DFT results

With TM, we obtain for AlKSSe in P-1, No. 2 (P-1 order with 43% unlike pairs) (remark: doubtful) a directionally averaged hole effective mass (harmonic mean) of 1.524 m₀.